First-principles data

HSE06 gives a (110)-oriented surface of CuAl$_5$ (space group Pmmm) (slab thickness = 11.2 Å) a work function of 4.18 eV.
PET-MAD-S 1.6 (machine-learned potential) predicts that Ga6AlAsSb6 (space group Imm2) has a formation energy of -0.27 eV/atom.
HSEsol gives BaAl$_2$Zr$_2$O$_8$ (space group P$\bar{3}$) a mean electron effective mass of 0.53 m_e.
r2SCAN predicts that Ni$_3$Sn$_4$ (space group R$\bar{3}$m) has a states at the Fermi level per eV per atom of its element (Ni 3d) of 0.37, a states at the Fermi level per eV per atom of its element (Sn 5s) of 0.046 and a states at the Fermi level per eV per atom of its element (Sn 5p) of 0.26.
r2SCAN predicts that In$_2$F$_3$ (space group C2/m) has an elastic constant (C46) of -2.7 GPa.
r2SCAN predicts that Sc$_6$AgTe$_2$ (space group Pnma) has an electrons per atom (filled shells, Te 5p) of 4.6 and a band centre from the Fermi level (filled shells, Te 5p) of -4.35 eV.
HSE06 gives a carbon atom occupying an oxygen lattice site (C$_{O}$) in Li$_2$Mg$_2$P$_3$O$_9$N (space group P2$_1$3) (on the 12b lattice site at -0.01, 0.63, 0.1) a transition level above valence band (-1/-2) of 5.24 eV and a transition level below conduction band (-1/-2) of 2.22 eV.
HSE06 predicts that La$_2$Cd$_6$SiGe (space group Amm2) has a computed band gap of 0.00 eV.
HSE06 gives interstitial selenium (Se$_{i}$) in Zr$_2$N$_2$Se (space group P6$_3$/mmc) (remark: further charges may be stable) a transition level above valence band (+2/0) of 0.51 eV and a transition level below conduction band (+2/0) of 0.64 eV.
r2SCAN gives Nb$_{13}$Rh$_3$ (space group Amm2) an interband ε2 (3 eV) of 18 and an interband ε2 (5 eV) of 15.
r2SCAN gives W$_2$O$_3$(PO$_4$)$_2$ (space group Pnma) a hole mass (along b) of 3.7 m_e, a hole mass (along a) of 7.8 m_e and a hole mass (along c) of 37 m_e.
r2SCAN + spin-orbit coupling gives holes in Nd2O2(O2) (space group C2/m) a Seebeck coefficient at 600 K (doping 1e+18 per cm³) of 797 μV/K, a Seebeck coefficient at 600 K (doping 1e+19 per cm³) of 599 μV/K, a Seebeck coefficient at 600 K (doping 1e+20 per cm³) of 402 μV/K and a Seebeck coefficient at 600 K (doping 1e+21 per cm³) of 215 μV/K.
r2SCAN predicts that Nb2Mn3Si (space group P63/mmc) has a field gradient Vzz (Nb) of -0.36 ×10²¹ V/m², a field gradient's asymmetry (Nb) of 0.00, a quadrupole coupling size (Nb) of 2.82 MHz, a highest NQR line (Nb) of 0.469 MHz, a field gradient Vzz (Mn) of -4.19 ×10²¹ V/m² and a field gradient's asymmetry (Mn) of 0.37.
r2SCAN+U predicts that Ca2MnO4 (space group Cmce) has a largest spin moment within a sphere of 2.49 μB, a mean spin splitting in the top 1 eV of filled states of 0.028 eV, a mean spin splitting in the bottom 1 eV of empty states of 0.020 eV and a best other order less best altermagnet of 0.0 meV per magnetic atom. As measured, Ca2MnO4 (K2NiF4 type) has an ordered moment of 2 μB (for Mn, neutron diffraction).
r2SCAN predicts that MgRh$_6$As$_4$ (space group P$\bar{6}$m2) has a phonon energy below which half of the resistivity at 77 K lies of 13 meV.
HSE06 predicts that BaSrTl$_4$Se$_4$ (space group P2/m) (lattice fixed to that of BaSrTl$_4$S$_4$) has a mean electron effective mass of 0.39 m_e.
PBEsol gives PrPd2As2 (space group I4/mmm) (remark: 4f moments left out) a net magnetic moment of 0.00 μB/atom.
r2SCAN+rVV10 predicts that Zr3TaSe8 (space group R-3m) has a density of 5.98 g/cm³, an energy above competing phases of 37 meV/atom, a cohesive energy of 5.37 eV/atom and a states at Fermi level of 0.34 per eV per atom.
r2SCAN gives Zr3Ti3NiSb2 (space group P-62m) a field gradient Vzz (Zr) of 5.13 ×10²¹ V/m², a field gradient's asymmetry (Zr) of 0.86, a quadrupole coupling size (Zr) of 21.8 MHz, a highest NQR line (Zr) of 5.91 MHz, a field gradient Vzz (Ti) of -1.15 ×10²¹ V/m² and a field gradient's asymmetry (Ti) of 0.61.
r2SCAN predicts that LaPdCu$_2$Ga$_2$ (space group Cmmm) has an elastic constant (C11) of 136 GPa, an elastic constant (C12) of 82.3 GPa, an elastic constant (C13) of 93.1 GPa, an elastic constant (C22) of 149 GPa, an elastic constant (C23) of 79.7 GPa and an elastic constant (C33) of 184 GPa.
AMSET without the carriers' screening of phonons (r2SCAN's bands fitted to HSE06's, with spin-orbit coupling) predicts that CuAuGaAlTe$_4$ (space group I$\bar{4}$) (temperature: 900, bands: hse06, carriers: holes, doping: 19) has a mobility of holes at 900 K by AMSET of 40 cm²/(V s), a mobility of holes at 900 K by AMSET along the second-best axis of 38 cm²/(V s), a share of polar phonons in the pure crystal's scattering of holes at 900 K of 90 %, a rate at which polar phonons scatter holes in the pure crystal at 900 K of 72.8 per ps, a mobility with 10¹⁹ holes per cm³ at 900 K by AMSET of 34 cm²/(V s) and a conductivity with 10¹⁹ holes per cm³ at 900 K by AMSET of 55 S/cm.
r2SCAN+U predicts that Ba$_4$NiSbO$_8$ (space group Cmmm) (remark: without LO-TO splitting) has a highest zone-center phonon frequency of 667 cm-1.
r2SCAN with HSE06 band edges gives a rubidium-on-samarium antisite defect (Rb$_{Sm}$) in RbSmO$_2$ (space group R$\bar{3}$m) (remark: further charges may be stable) an emission width at 300 K (electron capture at charge -1) of 0.57 eV.
r2SCAN + spin-orbit coupling gives holes in Ag2In2SeS3 (space group C2) (remark: The undoped crystal's own electrons and holes change the coefficient by 10 μV/K or more up to 10¹⁹ per cm³ at 900 K, and the second set's often at heavier doping and lower temperature too. Those values hang on the gap, and on giving electrons and holes the same relaxation time. r2SCAN usually makes a gap too narrow. HSE06 gives these bands a gap of 1.36 eV) a highest power factor over relaxation time (with a coefficient of at least 100 microvolt per K, 300 K) of 8.3 ×10¹⁰ W/(m K² s).